1. Lu<sub>2</sub>ZrTiO<sub>7</sub> [Imma, #74]: r²SCAN Zr–neighbour distance averaged over the 6 closest atoms 2.077 Å